DFT results

With HSE06 hybrid DFT, we obtain for the aluminum vanadium oxide AlVO₄ (space group P2/c, no. 13) a ⟨dNN⟩ (Al site, 6-fold coordination) of 1.911 Å.